{"formula": "lithium silver telluride Li4Ag2Te3", "sg": "P-3m1, #164", "xc": "r²SCAN+D4", "ΔEf [eV per atom]": -0.80}
{"formula": "LiMgPdSn", "sg": "F-43m", "xc": "r²SCAN", "Im ε_inter at ħω = 0.5 eV": 36, "Im ε_inter at ħω = 0.75 eV": 7.1, "Im ε_inter at ħω = 1 eV": 2.5, "Im ε_inter at ħω = 1.25 eV": 1.3, "Im ε_inter at ħω = 1.5 eV": 0.91, "Im ε_inter at ħω = 2 eV": 0.62}
{"formula": "intermetallic CoRh3", "sg": "Pm-3m, #221", "xc": "r²SCAN", "logarithmic volume derivative of the magnetic moment": 0.79, "bulk modulus [GPa]": 249}
{"formula": "intermetallic PtLi7", "sg": "Fm-3m, #225", "case": "+3% biaxial strain in the (001) plane", "xc": "MS2", "volume per atom [Å³ per atom]": 15.5}